CsDyMgCl$_6$ (space group P312) by r2SCAN+rVV10 => conduction-band effective mass parallel to the ab plane 2.2 m₀, electron effective mass along c 11 m₀
ScInCl6 (space group C2) by r2SCAN+rVV10 => electron effective mass along the b axis 2.1 m₀, electron effective mass at 3° from the a axis 2.1 m₀, m$_e$* (3° from c*) 18 m₀
Mg2Ga2Se3S2 (space group P-3m1) by r2SCAN+rVV10 => conduction-band effective mass parallel to the ab plane 0.15 m₀, electron effective mass along c 0.38 m₀
AgVS2 (space group P-6m2) by r²SCAN => conduction-band effective mass parallel to the ab plane 0.52 m₀, electron effective mass along c 0.28 m₀
C23H27BrO4 (space group P1) by r2SCAN+rVV10 => electron effective mass along [100] 2.9 m₀
Fr$_3$Bi$_2$Cl$_9$ (space group P$\bar{3}$m1) by r2SCAN+rVV10 => conduction-band effective mass parallel to the ab plane 0.55 m₀, electron effective mass along c 1.1 m₀
minyulite (KAl$_2$(PO$_4$)$_2$F·4H$_2$O) by r2SCAN+rVV10 => electron effective mass along the b axis 0.57 m₀, electron effective mass along c 0.57 m₀, electron effective mass along [100] 0.58 m₀
CsCuNiF$_5$ (space group Imma) by r2SCAN+U => electron effective mass along c 1.7 m₀, electron effective mass along the b axis 2.3 m₀, electron effective mass along [100] 11 m₀
Na3UI2Cl6 (space group C2/m) by r2SCAN+U => effective electron mass at 14° to the [10$\bar{1}$] direction 26 m₀
Li2Mn5O10 (space group P-1) by r2SCAN+U => conduction-band effective mass along the [110] axis 1.4 m₀, effective electron mass at 3° to the [1$\bar{1}$0] direction 4.8 m₀
bismuth diselenide (BiSe$_2$) (space group C2/m) by r2SCAN+rVV10 => m$_e$* at 5° from the (100) plane normal 0.13 m₀, electron effective mass along the b axis 0.23 m₀, m$_e$* at 5° from c 0.43 m₀
Na$_2$LiGaI$_4$ (space group P2/m) by r2SCAN+rVV10 => electron effective mass along the b axis 0.31 m₀, electron effective mass along c 0.40 m₀, effective electron mass along a* 1.9 m₀